rev-vdW-DF2 predicts that ordered Sn0.5Ge0.5O in P2_1, #4 has a volume of 16.4 Å³ per atom.
r²SCAN+D3(BJ) gives Se4Sn2Te2Zr in P3m1, #156 a volume of 27.9 Å³ per atom.